r2SCAN meta-GGA gives tetragonal La<sub>2</sub>Rh<sub>4</sub>InGa<sub>3</sub> (space group P-4m2) an ε′(633 nm) of -0.81 and a dielectric loss factor ε″ at 633 nm wavelength of 19.

HSE06 hybrid DFT gives Sr3Al3NbSi2O14 (space group P321) a calculated VBM–CBM gap of 5.7 eV.

r2SCAN+rVV10 with HSE06 band edges predicts that a substitutional N impurity at the Te site in cubic MgCd<sub>7</sub>Te<sub>8</sub> (space group F-43m) (16e (0.12, 0.12, 0.12), under optimal growth conditions for forming this defect) has a defect formation energy with E<sub>F</sub> halfway between the VBM and CBM of 2.51 eV.

DFT (PBEsol) predicts that tetragonal Ca<sub>4</sub>AsTe<sub>2</sub>Cl (space group I4/mmm) (constrained to the Ca<sub>4</sub>SbTe<sub>2</sub>Cl lattice) has a lowest q = 0 optical phonon frequency ν<sub>opt</sub> (minus sign if imaginary) of 20.12 cm⁻¹, an average ε<sub>∞</sub> of 6.407 and a directionally averaged long-wavelength refractive index of 2.531.